DFT results

1. monoclinic Fr₂Ga₂Bi₂O (space group C2/m, monoclinic): r2SCANh average volume per atom 33.5 Å^3/atom
2. tetragonal VZrCN (space group I4₁md, tetragonal): r²SCAN average volume per atom 10.8 Å^3/atom
3. Y2TiVO6 (space group P21/c), (001) surface, ending in half a plane of Y2O2 over 2 O, TiV, 2 O, Y2O2 and 2 O: r2SCAN+U unoccupied surface-state position below the conduction band edge 0.52 eV, isotropic surface stress f (tensile positive) 0.1 N/m
4. epsilon-molybdenum trioxide: r2SCAN+rVV10 zz component of the Mo electric-field-gradient tensor in its principal axis system 5.81 ×10²¹ V/m², EFG asymmetry parameter η at the Mo site 0.42, magnitude of the Mo quadrupole coupling constant 3.09 MHz, Mo NQR frequency ν_NQR (highest line) 0.899 MHz
5. lomonosovite (Na₅Ti₂Si₂O₉(PO₄)): r²SCAN energy spacing of the two uppermost valence bands 0.02 eV
6. monoclinic Y₂TaC₂ (space group C2/c, monoclinic): r²SCAN nearest-neighbour Ta–C distance 2.09 Å, nearest-neighbour Y–C distance 2.50 Å
7. monoclinic AcY₂Tl₃Te₆ (space group C2/m, monoclinic): SOGGA11-X (remark: doubtful: it includes the strain energy of another functional's geometry) mixing energy relative to AcTlTe₂ and YTlTe₂ in the R3̄m structure 9.942 meV atom⁻¹
8. monoclinic FeNbO₃F (space group P2₁/m, monoclinic): r2SCAN+U C44 35.5 GPa, C55 32.1 GPa, C66 45.7 GPa, C15 -7.8 GPa, C25 -7.4 GPa, C35 -41.9 GPa
9. tetragonal AgScCr₂O₈ (space group I4̄m2, tetragonal): HSE06 with spin–orbit coupling intrinsic carrier concentration ni at T = 900 K 6.8e+15 per cm³
10. Ba3Si6O9N4 (space group P3): r²SCAN u_rms of N along c at 298 K 0.099 Å, root-mean-square displacement of nitrogen perpendicular to the c axis at 298 K 0.065 Å
11. C9H12BrN3O4S (space group P-1): r2SCAN with spin–orbit coupling valence-band spin splitting 0.00 meV, valence-band spin-splitting strength αv 0.00 eV Å, energy separation of the spin-split conduction bands 0.00 meV, coefficient α of the linear-in-k spin splitting in the conduction band 0.00 eV Å
12. YAgTeSe (space group Cmm2): r2SCAN+rVV10 band gap pressure coefficient -18.0 meV/GPa, calculated band-gap deformation potential dE_g/d ln V 0.97 eV, calculated dE_g^dir/d ln V 0.97 eV, bulk modulus (K) 53.6 GPa
13. monoclinic Na₆Ni₃MnSb₂O₁₂ (space group P2, monoclinic): r2SCAN+U frequency of the softest optical mode at the Brillouin-zone center 110 1/cm
14. cubic MgLa₃O (space group Pm3̄m, cubic): GGA-PBEsol (remark: without LO-TO splitting) highest-frequency Γ mode without LO–TO splitting 341 1/cm
15. BeSe (space group P4/nmm), -0.5% uniaxial strain along [100]: GFN1-xTB (tight binding) lowest zone-centre optic mode frequency (negative when imaginary) 102.7 1/cm
16. Nb(110) (Im3̄m) deposited on CaB₂O₄(101) (Pbcn): r2SCAN+rVV10 (remark: this method failed a lab check: work of separation) interfacial work of separation 1.09 J/m2
17. tetragonal Ag₂BeSiSe₄ (space group I4̄, tetragonal), mobile holes (h⁺): HSE06 with spin–orbit coupling thermopower at 900 K for a doping level of 1e+18 cm⁻³ 774 uV/K, thermopower at 900 K for a doping level of 1e+19 cm⁻³ 576 uV/K, thermopower at 900 K for a doping level of 1e+20 cm⁻³ 379 uV/K, thermopower at 900 K for a doping level of 1e+21 cm⁻³ 188 uV/K
18. tetragonal Ir₂Ni₂GeSi (space group P4mm, tetragonal): GGA-PBEsol C33 391.2 GPa, C44 46.16 GPa, ħω_p (directional average) 3.430 eV, bare in-plane plasma frequency ωp,ab 3.257 eV, intraband plasma frequency ωp (E ∥ c) 3.753 eV, direction-averaged ρλ 11.54 10⁻¹⁶ Ω m²
19. tetragonal V₃WMo₄ (space group P4/mmm, tetragonal): r²SCAN (remark: metallic, and in good metals electrons carry most of the heat) K/G 2.66, longitudinal sound velocity vL 6.11 km/s, transverse elastic wave velocity vt 3.06 km/s, mean sound velocity vm 3.43 km/s, T_Debye 417 K, theoretical minimum κL 1.1 W/mK
20. alpha-NaMnO2 (space group C2/m): r2SCAN+U density ρ 4.23 g cm⁻³, E_hull (compound itself excluded from the hull) -62 meV atom⁻¹; vs experiment: NaMnO2 (β, Pmmn): density 4.2 g/cm³
21. tetragonal La₂PdGa₄Al₃ (space group P4̄m2, tetragonal): r²SCAN C_abs/V of a small sphere in water (400–700 nm) 14 μm²/μm³, C_abs/V of a small sphere in water (700–1350 nm) 3.8 μm²/μm³
22. tetragonal Cd₂AsBr (space group I4̄2d, tetragonal): r2SCAN+rVV10 shifted to the HSE06 gap refractive index for 589 nm light polarised normal to the c axis 2.73, refractive index nc at 589 nm 2.93
23. tetragonal TiCoAgAl (space group I4̄m2, tetragonal): HSE12s (remark: doubtful: it relaxed to a cell whose proportions differ from the given one's by over 8%) electronic DOS in a window of about ±0.2 eV centered on the Fermi energy 0.612 states/eV per atom, average band velocity magnitude at EF 3.322 10⁵ m/s, shear modulus (VRH average) 31.95 GPa, isotropic Young's modulus in the Voigt–Reuss–Hill (VRH) scheme 87.49 GPa, C11 170.6 GPa, C12 50.00 GPa
24. Cu2FeSbO6 (space group P1): r2SCAN+U enthalpy of formation -1.27 eV atom⁻¹
25. Fe2NiB (space group Pnma): r²SCAN iron 3d occupation number per atom 6.7, iron 3d band centre (filled states only, Fermi level at zero) -2.88 eV, nickel 3d occupation number per atom 8.8, nickel 3d band centre (filled states only, Fermi level at zero) -2.42 eV, boron 2p occupation number per atom 2.9, boron 2p band centre (filled states only, Fermi level at zero) -4.60 eV
26. hexagonal BaCo₂Ga₃Al₆ (space group P6/mmm, hexagonal): r²SCAN barium 5p occupation number per atom 5.9, barium 5p band centre (filled states only, Fermi level at zero) -13.90 eV, cobalt 3d occupation number per atom 8.1, cobalt 3d band centre (filled states only, Fermi level at zero) -2.07 eV, gallium 4s occupation number per atom 1.1, gallium 4s band centre (filled states only, Fermi level at zero) -6.93 eV
27. C3H4N6O (space group P21/c): r2SCAN+rVV10 C11 28.3 GPa, C12 10.8 GPa, C13 9.3 GPa, C22 24.8 GPa, C23 13.7 GPa, C33 21.7 GPa
28. tetragonal CoAu₄Zn₅ (space group P4/mmm, tetragonal): r²SCAN B0 135 GPa
29. rhombohedral SrPt₂Al(011̄2) surface (space group R3̄m, rhombohedral), terminated by Pt₂Al over Sr: r²SCAN isotropic surface stress f (tensile positive) 2.1 N/m
30. monoclinic Rb₂Na₂PaSe₄ (space group C2/m, monoclinic): r2SCAN+rVV10 average volume of rubidium atoms by Bader partitioning 30.4 Å3, average volume of sodium atoms by Bader partitioning 9.4 Å3, average volume of protactinium atoms by Bader partitioning 22.4 Å3, average volume of selenium atoms by Bader partitioning 42.8 Å3
31. cubic AsTe(111) surface (space group Fm3̄m, cubic), terminated by a half-occupied layer of Te over As: r2SCAN+rVV10 specific surface energy 0.49 J/m2
32. cubic TiTaFePt (space group F4̄3m, cubic), on the lattice of TiTaFeCo: BLYP calculated Eg 0.00 eV